- Bi2 Li1 Na1 O6 [R3]: PBE unit cell volume (hexagonal axes) 435.9 Å³, number of formula units Z 3, volume per atom 14.53 Å³
- ordered Mg₀.₈Hg₀.₂Se₀.₂Te₀.₈ [I-4]: HSE06 unit cell volume 648.2 Å³, number of atoms in the cell 20
- TiBi [P4/nmm]: r2SCAN+D3(BJ) unit cell volume (4 atoms) 95.80 Å³, volume per atom 23.95 Å³
- Ag2 La1 Te4 Y1 [P2₁]: PBEsol unit cell volume (Z = 2) 475.1 Å³, volume per atom 29.69 Å³
- Pd7 Sn1 [Fm-3m]: r²SCAN unit cell volume 494.5 Å³, number of atoms in the cell 32, volume per atom 15.45 Å³
- C1 In1 Lu1 Ti2 [P4/mmm]: r²SCAN unit cell volume 85.55 Å³, number of atoms in the cell 5, volume per atom 17.11 Å³
- Cd1 O10 V4 [Amm2]: HSE06 unit cell volume 443.7 Å³, number of formula units Z 2
- Mg3 Mn1 O4 [Pmmm]: PBEsol unit cell volume 77.30 Å³, number of atoms in the cell 8
- Mo3 Nb2 [C2/m]: PBEsol unit cell volume (Z = 2) 160.9 Å³, volume per atom 16.09 Å³
- Li2BaSnTe4 [I-42m]: HSE06 unit cell volume (Z = 2) 539.5 Å³
- Ca1 Ga2 Pt2 [P4/nmm]: r²SCAN unit cell volume (10 atoms) 185.5 Å³, volume per atom 18.55 Å³
- Hf3S5Se [Cm]: HSE06+D3(BJ) unit cell volume 390.4 Å³, number of formula units Z 2, volume per atom 21.69 Å³